{"compound": "InClF2", "space_group": "#2", "method": "r2SCAN+rVV10", "cell volume (Z = 4) [Å³]": 320.2}
{"compound": "YNi2Al", "space_group": "Pmma", "method": "r²SCAN", "unit cell volume [Å³]": 130.0, "number of atoms in the cell": 8}
{"compound": "NiVC", "space_group": "#147", "method": "r²SCAN", "unit cell volume (72 atoms) [Å³]": 711.4, "volume per atom [Å³]": 9.880}
{"compound": "AlYO2S", "space_group": "#99", "method": "WC", "cell volume V [Å³]": 72.74, "number of atoms in the cell": 5}
{"compound": "MgBa", "space_group": "#74", "method": "N12", "conventional cell volume (Z = 4) [Å³]": 322.4}
{"compound": "Ni6Ge2C", "space_group": "P-62m", "method": "r²SCAN", "unit-cell volume [Å³]": 94.77, "number of formula units Z": 1, "volume per atom [Å³]": 10.53}
{"compound": "Zn2CdHgS4", "space_group": "#121", "method": "r²SCAN", "volume of the conventional unit cell [Å³]": 358.9, "number of formula units Z": 2, "volume per atom [Å³]": 22.43}
{"compound": "PbGe3Se3Te", "space_group": "#8", "method": "MACE-MPA-0 (machine-learned potential)", "remark": "doubtful: this method may have relaxed the cell to another structure than the given one", "volume of the conventional unit cell [Å³]": 422.9, "number of atoms in the cell": 16, "volume per atom [Å³]": 26.43}
{"compound": "CaInF5", "space_group": "C2/c", "method": "r²SCAN", "cell volume V (28 atoms) [Å³]": 451.6}
{"compound": "TlPt3", "space_group": "#221", "method": "r2SCAN+rVV10", "unit cell volume (4 atoms) [Å³]": 66.16, "volume per atom [Å³]": 16.54}
{"compound": "MnPtCo2", "space_group": "#47", "method": "GGA-PBEsol", "remark": "not the ground state", "unit cell volume [Å³]": 46.17, "number of atoms in the cell": 4, "volume per atom [Å³]": 11.54}
{"compound": "Zn3V2", "space_group": "#2", "method": "GGA-PBEsol", "unit-cell volume (5 atoms) [Å³]": 67.21}
{"compound": "PtNiNb6", "space_group": "#200", "method": "LDA", "conventional cell volume (Z = 1) [Å³]": 128.9}
{"compound": "CoMnTa4", "space_group": "#97", "method": "GGA-PBEsol", "conventional cell volume (Z = 2) [Å³]": 183.7, "volume per atom [Å³]": 15.30}
{"compound": "C40 chromium disilicide", "method": "GGA-PBE", "volume of the conventional unit cell [Å³]": 106.6, "number of atoms in the cell": 9}
{"compound": "MgCuCaF6", "space_group": "#15", "method": "r2SCAN+U", "volume of the unit cell [Å³]": 456.1, "number of atoms in the cell": 36}
{"compound": "IrPtLi2Te4", "space_group": "#164", "method": "r²SCAN", "cell volume V (8 atoms) [Å³]": 181.8}
{"compound": "AgRbS", "space_group": "#63", "method": "GGA-PBE", "volume of the unit cell [Å³]": 473.2, "number of formula units Z": 4}
{"compound": "Mg2AgLiF6", "space_group": "#71", "method": "r²SCAN", "volume of the unit cell [Å³]": 443.2, "number of atoms in the cell": 40}
{"compound": "FeAsTe", "space_group": "#14", "method": "r²SCAN", "unit cell volume [Å³]": 215.1, "number of formula units Z": 4}
{"compound": "thulium orthochromite", "space_group": "#62", "method": "PBE+U", "cell volume (20 atoms) [Å³]": 222.0, "volume per atom [Å³]": 11.10}
{"compound": "ZrHf4C2N3", "space_group": "#107", "method": "GGA-PBEsol", "cell volume V [Å³]": 236.9, "number of atoms in the cell": 20}
{"compound": "maricite sodium manganese(II) phosphate", "method": "CHGNet 0.3.0 (machine-learned potential)", "remark": "not the ground state", "unit cell volume (Z = 4) [Å³]": 346.2}
{"compound": "La2SnO5", "space_group": "Pnma", "method": "HSE", "unit cell volume (Z = 4) [Å³]": 491.5, "volume per atom [Å³]": 15.36}
{"compound": "WRuN", "space_group": "I-4m2", "method": "MACE-MPA-0 (machine-learned potential)", "unit cell volume [Å³]": 140.2, "number of formula units Z": 4}
{"compound": "Fe3HfP2", "space_group": "#12", "method": "r²SCAN", "unit-cell volume [Å³]": 450.7, "number of formula units Z": 6}
{"compound": "BaSiN2", "space_group": "I-42d", "method": "WC", "conventional cell volume (Z = 4) [Å³]": 230.3}
{"compound": "ZnCd2Mg3S6", "space_group": "#115", "method": "HSE", "volume of the unit cell [Å³]": 276.9, "number of formula units Z": 1}
{"compound": "Pt4PdLa", "space_group": "#65", "method": "HSE", "cell volume (12 atoms) [Å³]": 222.7}
{"compound": "lithium metaborate", "space_group": "#14", "method": "r2SCAN+rVV10", "volume of the unit cell (Z = 4) [Å³]": 145.4}
{"compound": "InSb3S6", "space_group": "#12", "method": "r2SCAN+rVV10", "cell volume [Å³]": 959.6, "number of atoms in the cell": 40}
{"compound": "cubic Laves phase Ni2Ca", "method": "r²SCAN", "volume of the unit cell [Å³]": 361.0, "number of atoms in the cell": 24}